crystal; space group; system; theory; remark; CBM effective mass [m0]
potassium tin hydride K2SnH6; P-3m1; -; PBEsol; -; 0.38
Hf2MoWO10; Pm; -0.5% biaxial strain in the (001) plane; PBEsol; -; 0.89
titanium tin sulfide TiSn3S8; P3m1; -; LDA; doubtful; 1.00
barium lanthanum iron oxide Ba2LaFe3O9; P-3m1; -; r2SCAN+U; -; 0.31
sodium manganese chloride NaMnCl4; C2/c; -; r2SCAN+U+rVV10; -; 6.00
La4N2Te3; C2/m; -; r2SCAN+rVV10; -; 0.51
C12H12N2Te2; P-1; at 8 GPa; HSE06+D3(BJ); -; 0.64
cesium lead bromide CsPb3Br7; C2/m; -; r2SCAN+rVV10; -; 0.42
cesium rubidium lead sulfide CsRbPbS2; C2/m; -; r2SCAN+rVV10; -; 0.60
AlInS2Te; Cm; -; HSE06+D3(BJ); -; 0.21
CdCr2GeO6; R3; on the lattice of CdCr2SnO6; HSE06; -; 1.38
Ag2GeMnSe4; Pmn21; -; r2SCAN+rVV10; -; 0.20